Calculations on LaTeCl [No. 129] with r²SCAN+rVV10 yield a volume of 28.4 Å³/atom.

Calculations on titanium ruthenium antimonide (TiRu2Sb) [No. 123] with DFT-PBEsol yield a lowest optical phonon at the zone centre (negative if imaginary) of 115.2 cm⁻¹.

With r²SCAN+rVV10, we obtain for the (001) surface of Tl2Cu2Hf3Se8 [C2/m] (ending in Se over Hf and Se) a surface energy of 0.60 J/m2.

With r²SCAN+rVV10, we obtain for a-Si0.25Se0.75 (remark: a learned potential made the glass) a mean Born charge (Se) of -0.74 e and a mean Born charge (Si) of 2.22 e.

With DFT-r2SCAN, we obtain for Ca3Pd4Sb4 [Immm] (remark: metallic, and in good metals electrons carry most of the heat) a bulk over shear modulus of 2.18, a longitudinal sound speed of 4.37 km/s, a transverse sound speed of 2.33 km/s, a mean sound speed of 2.60 km/s, a Debye temperature of 276 K and a minimum lattice thermal conductivity of 0.64 W/(m K).

Calculations on Mg4Te3Se [No. 160] with r²SCAN+rVV10 yield an electrons per atom (filled shells, Te 5s) of 1.9, a band centre from the valence band top (filled shells, Te 5s) of -9.96 eV, an electrons per atom (filled shells, Te 5p) of 5.3, a band centre from the valence band top (filled shells, Te 5p) of -1.47 eV, an electrons per atom (filled shells, Se 4p) of 5.4 and a band centre from the valence band top (filled shells, Se 4p) of -2.09 eV.

Calculations on LiSr2AgO4 [P4/mmm] with DFT-r2SCAN yield a hole mass (in the ab plane) of 1.1 m_e and a hole mass (along c) of 3.5 m_e.

With DFT-HSE06, we obtain for a C atom occupying a N lattice site in indium aluminum nitride (InAlN2) [No. 122] (remark: further charges may be stable) a transition level above valence band (+3/0) of 0.55 eV, a transition level below conduction band (+3/0) of 1.98 eV, a transition level above valence band (0/-1) of 1.32 eV and a transition level below conduction band (0/-1) of 1.22 eV.

Calculations on a neutral Ge vacancy (site 2 of 3) in Ti4Nb4Si5Ge3 [Pm] (32-atom cell, from the pure elements) with DFT-PBEsol yield a defect formation energy of 2.34 eV.

Calculations on Bi2SeCl2 [C2/m] with r²SCAN shifted to the HSE06 gap + SOC yield a theoretical onset above band gap of 0.13 eV, an onset of direct absorption at 10 per μm of 0.55 eV, a direct absorption at 589 nm of 12 per μm and an efficiency of an ideal solar cell 0.5 μm thick by direct absorption of 4.3 %.

With DFT-r2SCAN, we obtain for the Sc-Ag-Zn compound ScAgZn4 [No. 216] a wavelength (dip in reflectance) of 460 nm and a reflectance (dip in reflectance) of 40 %.

With DFT-r2SCAN, we obtain for strontium manganese platinum nitride (Sr8Mn2PtN8) [No. 12] a sizes of spin moments (with spin-orbit coupling, Mn) of 1.22 μB and a sizes of spin moments (with spin-orbit coupling, Pt) of 0.29 μB.

With DFT-HSE06, we obtain for RbTi2(PO4)3 [No. 167] a theoretical least direct gap of 4.48 eV and a theoretical band gap with spin-orbit coupling of 4.44 eV.

Calculations on C3H8Cl4N2O2W [No. 14] with r²SCAN+rVV10 yield a nearest neighbours (N–H) of 1.01 Å, a nearest neighbours (H–C) of 1.09 Å, a nearest neighbours (C–O) of 1.28 Å, a nearest neighbours (W–O) of 1.69 Å and a nearest neighbours (W–Cl) of 2.32 Å.

With DFT-HSE06, we obtain for Ta6NiPt3 [Amm2] (-0.75% biaxial strain in the (100) plane) a theoretical band gap of 0.00 eV.

Calculations on the Ru-Cu-Zn compound RuCuZn2 [No. 221] with MACE-MPA-0 (machine-learned potential) yield an energy of formation of -0.01 eV/atom.